Simulation summary

compound	space group	theory	remark	result
tetragonal Al$_4$Mo$_2$Sc	I4/mmm	DFT (LDA)	-	unit cell volume (14 atoms) 220.7 Å³; volume per atom 15.77 Å³
ZrTa2C3	Pmmn	DFT-PBE	-	unit cell volume 141.0 Å³; number of formula units Z 2
triclinic C$_{11}$H$_{17}$NO$_3$	P1	rVV10	doubtful: the cell isn't fully relaxed	cell volume (32 atoms) 265.4 Å³; volume per atom 8.293 Å³
wurtzite ZnS	-	PET-OMat-S (machine-learned potential)	-	unit cell volume 80.91 Å³; number of formula units Z 2